{"formula": "Hg2STe", "sg": "P3m1", "xc": "Stillinger-Weber (force field)", "cell volume [Å³]": 116.1, "number of atoms in the cell": 4}